{"compound": "hexagonal AgSrP", "space_group": "P6_3/mmc", "method": "AMSET without the carriers' screening of phonons (r²SCAN's bands fitted to HSE06's, with spin-orbit coupling)", "μe (AMSET, 600 K) [cm2/V·s]": 16, "Seebeck coefficient calculated with AMSET at 600 K and an electron concentration of 10¹⁹ cm⁻³ [μV K⁻¹]": -491, "σ (AMSET, ne = 10¹⁹ cm⁻³, T = 600 K) [S/cm]": 23, "AMSET-calculated n-type mobility at 600 K along the axis with the second-highest mobility [cm2/V·s]": 21, "electron mobility at n = 10¹⁹ cm⁻³ and 600 K (AMSET) [cm2/V·s]": 14, "electron POP scattering rate at 600 K (undoped crystal) [per ps]": 152.4}